Calculated properties

According to rev-vdW-DF2, γ-PdCl2 [P21/c] has a unit cell volume (6 atoms) of 133.0 Å³.